Simulation summary

* NaSrBi2 in P4/mmm: r2SCAN+rVV10 net magnetisation 0.00 μB per formula unit
* orthorhombic silicon diarsenide: r2SCAN+D4 magnetic moment 0.00 μB/formula unit